Simulation summary

orthorhombic Ir5Nb3 (Amm2) by PBEsol → unit cell volume (16 atoms) 241.7 Å³, volume per atom 15.11 Å³
cubic Mn2Ta3SiC (Fd-3m) by r2SCAN → unit cell volume (Z = 16) 1492 Å³, volume per atom 13.32 Å³